Crystal  Symmetry  Theory  Result
CaCuZnGe2  I-4m2, no. 119  DFT-r2SCAN  electrons per atom (filled shells, Cu 3d) 9.8; band centre from the Fermi level (filled shells, Cu 3d) -3.38 eV; electrons per atom (filled shells, Zn 3d) 10; band centre from the Fermi level (filled shells, Zn 3d) -7.90 eV; electrons per atom (filled shells, Ge 4s) 1.6; band centre from the Fermi level (filled shells, Ge 4s) -9.14 eV
V2Co3Ir3  Pmmm  DFT-r2SCAN  electrons per atom (filled shells, V 3d) 3.9; band centre from the Fermi level (filled shells, V 3d) -2.69 eV; electrons per atom (filled shells, Co 3d) 7.8; band centre from the Fermi level (filled shells, Co 3d) -2.36 eV; electrons per atom (filled shells, Ir 5d) 7.9; band centre from the Fermi level (filled shells, Ir 5d) -3.87 eV
Bi3InSn2Se8  C2/m, no. 12  r2SCAN+rVV10  electrons per atom (filled shells, Sn 5s) 1.9; band centre from the valence band top (filled shells, Sn 5s) -5.44 eV; electrons per atom (filled shells, Sn 5p) 1.8; electrons per atom (filled shells, Se 4p) 4.5; band centre from the valence band top (filled shells, Se 4p) -2.58 eV
C6H8N12Zn  P-1, no. 2  r2SCAN+rVV10  electrons per atom (filled shells, H 1s) 0.7; band centre from the valence band top (filled shells, H 1s) -7.07 eV
Cs3Ge2I4Br3  Immm, no. 71  r2SCAN+rVV10  electrons per atom (filled shells, Cs 5p) 6.0; band centre from the valence band top (filled shells, Cs 5p) -8.42 eV; electrons per atom (filled shells, Ge 4s) 1.9; band centre from the valence band top (filled shells, Ge 4s) -7.21 eV; electrons per atom (filled shells, Ge 4p) 1.8; electrons per atom (filled shells, I 5p) 5.4
LiSc2Ir  Fm-3m, no. 225  DFT-r2SCAN  electrons per atom (filled shells, Sc 3d) 1.9; band centre from the Fermi level (filled shells, Sc 3d) -1.89 eV; electrons per atom (filled shells, Ir 5d) 8.2; band centre from the Fermi level (filled shells, Ir 5d) -2.81 eV
ScCrIr4Ga2  P4/mmm  DFT-r2SCAN  electrons per atom (filled shells, Sc 3d) 1.9; band centre from the Fermi level (filled shells, Sc 3d) -2.96 eV; electrons per atom (filled shells, Cr 3d) 4.9; band centre from the Fermi level (filled shells, Cr 3d) -2.39 eV; electrons per atom (filled shells, Ir 5d) 8.0; band centre from the Fermi level (filled shells, Ir 5d) -3.08 eV
TaMnFeGe  F-43m, no. 216  DFT-r2SCAN  electrons per atom (filled shells, Ta 5d) 4.0; band centre from the valence band top (filled shells, Ta 5d) -3.37 eV; electrons per atom (filled shells, Mn 3d) 6.1; band centre from the valence band top (filled shells, Mn 3d) -1.69 eV; electrons per atom (filled shells, Fe 3d) 7.1; band centre from the valence band top (filled shells, Fe 3d) -2.07 eV
Pd2CuAl  P4/mmm, no. 123  DFT-r2SCAN  electrons per atom (filled shells, Pd 4d) 9.4; band centre from the Fermi level (filled shells, Pd 4d) -3.59 eV; electrons per atom (filled shells, Cu 3d) 9.7; band centre from the Fermi level (filled shells, Cu 3d) -2.69 eV; electrons per atom (filled shells, Al 3p) 2.1; band centre from the Fermi level (filled shells, Al 3p) -4.40 eV
Ti4Pd5Zn  P4/mmm, no. 123  DFT-r2SCAN  electrons per atom (filled shells, Ti 3d) 2.8; band centre from the Fermi level (filled shells, Ti 3d) -1.79 eV; electrons per atom (filled shells, Pd 4d) 9.3; band centre from the Fermi level (filled shells, Pd 4d) -3.72 eV; electrons per atom (filled shells, Zn 3d) 10; band centre from the Fermi level (filled shells, Zn 3d) -7.44 eV
CdC4O4·2H2O  P21/c, no. 14  r2SCAN+rVV10  electrons per atom (filled shells, Cd 4d) 10; band centre from the valence band top (filled shells, Cd 4d) -7.26 eV; electrons per atom (filled shells, H 1s) 0.4; band centre from the valence band top (filled shells, H 1s) -8.39 eV; electrons per atom (filled shells, C 2p) 2.2; band centre from the valence band top (filled shells, C 2p) -6.11 eV
CeAl2AmO6  Imm2, no. 44  r2SCAN+U  electrons per atom (filled shells, Ce 5d) 1.2; band centre from the Fermi level (filled shells, Ce 5d) -4.86 eV; electrons per atom (filled shells, Ce 4f) 1.1; band centre from the Fermi level (filled shells, Ce 4f) -0.52 eV; electrons per atom (filled shells, Al 3p) 0.6; band centre from the Fermi level (filled shells, Al 3p) -6.14 eV
La4CoInBi  Cmcm, no. 63  DFT-r2SCAN  electrons per atom (filled shells, La 5d) 2.1; band centre from the Fermi level (filled shells, La 5d) -1.70 eV; electrons per atom (filled shells, La 4f) 0.2; band centre from the Fermi level (filled shells, La 4f) -1.29 eV; electrons per atom (filled shells, Co 3d) 7.9; band centre from the Fermi level (filled shells, Co 3d) -2.03 eV
FeNpO4  P21/c  r2SCAN+U  electrons per atom (filled shells, Fe 3d) 6.1; band centre from the valence band top (filled shells, Fe 3d) -3.78 eV; electrons per atom (filled shells, Np 6d) 1.6; band centre from the valence band top (filled shells, Np 6d) -4.90 eV; electrons per atom (filled shells, Np 5f) 3.6; band centre from the valence band top (filled shells, Np 5f) -2.76 eV
ScFeOs  Imma, no. 74  DFT-r2SCAN  electrons per atom (filled shells, Sc 3d) 1.9; band centre from the Fermi level (filled shells, Sc 3d) -2.10 eV; electrons per atom (filled shells, Fe 3d) 6.7; band centre from the Fermi level (filled shells, Fe 3d) -2.82 eV; electrons per atom (filled shells, Os 5d) 7.1; band centre from the Fermi level (filled shells, Os 5d) -3.07 eV
TiFeRhPt  I-4m2, no. 119  DFT-r2SCAN  electrons per atom (filled shells, Ti 3d) 2.8; band centre from the Fermi level (filled shells, Ti 3d) -2.39 eV; electrons per atom (filled shells, Fe 3d) 6.5; band centre from the Fermi level (filled shells, Fe 3d) -3.08 eV; electrons per atom (filled shells, Rh 4d) 8.4; band centre from the Fermi level (filled shells, Rh 4d) -2.76 eV
(H3O)Al(H5O2)F5·2H2O  Pc, no. 7  r2SCAN+rVV10  electrons per atom (filled shells, F 2p) 5.7; band centre from the valence band top (filled shells, F 2p) -2.07 eV
brackebuschite (Pb2MnV2O8(OH))  -  r2SCAN+U  electrons per atom (filled shells, Pb 6s) 1.9; band centre from the valence band top (filled shells, Pb 6s) -5.84 eV; electrons per atom (filled shells, Pb 6p) 0.8; band centre from the valence band top (filled shells, Pb 6p) -3.87 eV; electrons per atom (filled shells, Mn 3d) 4.9; band centre from the valence band top (filled shells, Mn 3d) -3.87 eV
Ba2Ca2OSe2F2  I4/mmm, no. 139  DFT-r2SCAN  electrons per atom (filled shells, F 2p) 5.8; band centre from the valence band top (filled shells, F 2p) -4.02 eV
T2-V5SiB2  -  DFT-r2SCAN  electrons per atom (filled shells, V 3d) 3.9; band centre from the Fermi level (filled shells, V 3d) -1.77 eV; electrons per atom (filled shells, Si 3p) 3.1; band centre from the Fermi level (filled shells, Si 3p) -3.30 eV; electrons per atom (filled shells, B 2p) 2.7; band centre from the Fermi level (filled shells, B 2p) -3.41 eV
molybdenum disulfide  P63/mmc, no. 194  r2SCAN+rVV10  electrons per atom (filled shells, Mo 4d) 5.1; band centre from the valence band top (filled shells, Mo 4d) -3.45 eV; electrons per atom (filled shells, S 3p) 4.3; band centre from the valence band top (filled shells, S 3p) -3.66 eV
ScZrCoIr  F-43m, no. 216  DFT-r2SCAN  electrons per atom (filled shells, Sc 3d) 1.9; band centre from the Fermi level (filled shells, Sc 3d) -2.57 eV; electrons per atom (filled shells, Zr 4d) 3.1; band centre from the Fermi level (filled shells, Zr 4d) -2.80 eV; electrons per atom (filled shells, Co 3d) 7.8; band centre from the Fermi level (filled shells, Co 3d) -2.23 eV
MgInGa  Amm2, no. 38  DFT-r2SCAN  electrons per atom (filled shells, In 5s) 1.3; band centre from the Fermi level (filled shells, In 5s) -5.26 eV; electrons per atom (filled shells, In 5p) 2.3; band centre from the Fermi level (filled shells, In 5p) -3.63 eV; electrons per atom (filled shells, Ga 4s) 1.4; band centre from the Fermi level (filled shells, Ga 4s) -5.53 eV
CsLu2CuS4  Cmcm, no. 63  DFT-r2SCAN  electrons per atom (filled shells, Cs 5p) 6.0; band centre from the valence band top (filled shells, Cs 5p) -8.18 eV; electrons per atom (filled shells, Lu 5d) 1.9; electrons per atom (filled shells, Lu 4f) 14; band centre from the valence band top (filled shells, Lu 4f) -5.00 eV; electrons per atom (filled shells, Cu 3d) 9.7
C20H15I2NO  P-1, no. 2  r2SCAN+rVV10  electrons per atom (filled shells, C 2p) 2.8; band centre from the valence band top (filled shells, C 2p) -4.44 eV; electrons per atom (filled shells, H 1s) 0.7; band centre from the valence band top (filled shells, H 1s) -5.38 eV; electrons per atom (filled shells, O 2p) 4.6; band centre from the valence band top (filled shells, O 2p) -3.02 eV
BiCrGeO5  P-1, no. 2  r2SCAN+U  electrons per atom (filled shells, Ge 4s) 0.5; band centre from the valence band top (filled shells, Ge 4s) -8.23 eV; electrons per atom (filled shells, Ge 4p) 1.0; band centre from the valence band top (filled shells, Ge 4p) -5.38 eV; electrons per atom (filled shells, O 2p) 5.0; band centre from the valence band top (filled shells, O 2p) -3.63 eV
Sn2Se3S  Pm  r2SCAN+rVV10  electrons per atom (filled shells, Sn 5s) 1.2; band centre from the valence band top (filled shells, Sn 5s) -7.51 eV; electrons per atom (filled shells, Sn 5p) 2.1; electrons per atom (filled shells, Se 4p) 4.4; band centre from the valence band top (filled shells, Se 4p) -1.98 eV; electrons per atom (filled shells, S 3p) 4.6
La2Ni2Ge  C2/c, no. 15  DFT-r2SCAN  electrons per atom (filled shells, Ge 4s) 1.4; band centre from the Fermi level (filled shells, Ge 4s) -8.80 eV; electrons per atom (filled shells, Ge 4p) 3.0; band centre from the Fermi level (filled shells, Ge 4p) -2.70 eV
CsMgAsCl6  P312  r2SCAN+rVV10  electrons per atom (filled shells, Cs 5p) 6.0; band centre from the valence band top (filled shells, Cs 5p) -6.60 eV; electrons per atom (filled shells, As 4s) 2.0; band centre from the valence band top (filled shells, As 4s) -8.83 eV; electrons per atom (filled shells, As 4p) 2.2; electrons per atom (filled shells, Cl 3p) 5.5
Ce4Ga2O4S5  P1  DFT-r2SCAN  electrons per atom (filled shells, Ga 4p) 1.1; band centre from the Fermi level (filled shells, Ga 4p) -3.46 eV; electrons per atom (filled shells, O 2p) 4.6; band centre from the Fermi level (filled shells, O 2p) -4.22 eV; electrons per atom (filled shells, S 3p) 4.6; band centre from the Fermi level (filled shells, S 3p) -2.99 eV
Th2Fe2In  Cmmm, no. 65  DFT-r2SCAN  electrons per atom (filled shells, In 5s) 1.2; band centre from the Fermi level (filled shells, In 5s) -5.51 eV; electrons per atom (filled shells, In 5p) 2.1; band centre from the Fermi level (filled shells, In 5p) -1.80 eV
TiWMoMn  F-43m, no. 216  DFT-r2SCAN  electrons per atom (filled shells, Ti 3d) 2.9; band centre from the Fermi level (filled shells, Ti 3d) -1.80 eV; electrons per atom (filled shells, W 5d) 4.9; band centre from the Fermi level (filled shells, W 5d) -2.64 eV; electrons per atom (filled shells, Mo 4d) 5.5; band centre from the Fermi level (filled shells, Mo 4d) -2.33 eV